Simulation summary

[SevenNet-l3i5 (machine-learned potential)] cubic Nb-Hg-Sn compound Nb6HgSn (Pm-3, No. 200): unit cell volume = 151.7 Å³, number of formula units Z = 1
[DFT (LDA)] rhombohedral magnesium mercury zinc selenide (Mg2HgZnSe4) (R3m, No. 160): unit cell volume (hexagonal axes) = 603.3 Å³, number of formula units Z = 3, volume per atom = 25.14 Å³